Compound & Symmetry & Theory & Result \\
\hline
NbTi$_{2}$C$_{3}$ & P$\bar{3}$m1, no. 164 & r²SCAN & unit-cell volume (6 atoms) 63.12 Å³ \\
Ni$_{2}$CoFe$_{5}$ & I4/mmm, no. 139 & PBEsol & volume of the conventional unit cell 174.6 Å³; number of formula units Z 2 \\